Computed values

At the r2SCAN level, BiSc$_{7}$ [#225] shows an E$_{hull}$ of 107 meV per atom, a crystal binding energy relative to isolated atoms of 3.95 eV per atom, a DOS at E$_{F}$ of 1.02 per eV per atom, a band value of the electronic specific heat coefficient of 19.12 mJ/(mol K²), a ρ$_{calc}$ of 4.42 g/cm^3 and a ΔH$_{f}$ (incl. SOC) of -0.125 eV per atom.
At the r2SCAN+U level, Pd$_{3}$CuO$_{6}$ [#65] shows an E$_{hull}$ of 0.0 meV per atom, a DOS at E$_{F}$ of 0.03 per eV per atom, a band value of the electronic specific heat coefficient of 0.8 mJ/(mol K²) and a ρ$_{calc}$ of 7.27 g/cm^3.